r²SCAN gives the In_Ga-Gaᵢ associate in gallium mononitride (GaN) a (3+/+) charge transition level above the VBM of 1.43 eV.
r²SCAN with HSE06 band edges predicts that Vac_O in zircon (ZrSiO₄) (remark: further charges may be stable) has a (2+/0) charge transition level above the VBM of 3.24 eV, a (2+/0) charge transition level below the CBM of 3.21 eV, a (0/−) charge transition level above the VBM of 5.86 eV, a (0/−) charge transition level below the CBM of 0.58 eV, a (−/2−) charge transition level above the VBM of 5.90 eV and a (−/2−) charge transition level below the CBM of 0.54 eV.
HSE06 gives Ba on In's site in bixbyite In2O3 in Ia-3 (site 8a at 0 0 0) (remark: further charges may be stable) a (2+/0) charge transition level above the VBM of 0.71 eV, a (2+/0) charge transition level below the CBM of 1.88 eV, a (0/−) charge transition level above the VBM of 0.78 eV and a (0/−) charge transition level below the CBM of 1.82 eV.
r²SCAN gives Nᵢ in non-crystalline La₂O₃ (mean over sites) (remark: the same calculation in HSE06 failed its lab check; a learned potential made the glass) a (+/0) charge transition level above the VBM of 1.26 eV, a (0/−) charge transition level above the VBM of 1.53 eV, a (−/2−) charge transition level above the VBM of 2.32 eV, a (2−/3−) charge transition level above the VBM of 1.68 eV, a (+/−) charge transition level above the VBM of 1.40 eV and a (−/3−) charge transition level above the VBM of 2.00 eV.